Calculated properties

When tetragonal ordered In₀.₂Ga₀.₈P (I4̄m2) is calculated with SevenNet-l3i5 (machine-learned potential) (remark: without LO-TO splitting), the highest optical phonon frequency at Γ is 334 cm⁻¹. We ran HSE12s on rhombohedral CaZrBi₂ (R3̄m) (remark: without LO-TO splitting) and found that its highest optical phonon frequency at Γ is 182 cm⁻¹. When hexagonal Cs₅CdNi₄F₁₅ (P6₃/mmc) is calculated with r2SCAN+U (remark: without LO-TO splitting), the highest optical phonon frequency at Γ is 486 cm⁻¹. We ran r²SCAN on LaBiF6 (Amm2) (remark: has imaginary modes; without LO-TO splitting) and found that its highest optical phonon frequency at Γ is 438 cm⁻¹.